Computed values

BiSb₃Te₆ (space group R3m); r2SCAN+rVV10; unit-cell volume (hexagonal axes): 1002 Å³; number of formula units Z: 3
Na₂VCl₆ (space group R3̄); r2SCAN+rVV10; unit-cell volume (hexagonal axes): 626.7 Å³; number of formula units Z: 3